Q: What does r2SCAN give for Ti4SiC2 (P6_3/mmc)?
A: The cell volume V is 182.0 Å³ and the number of formula units Z is 2.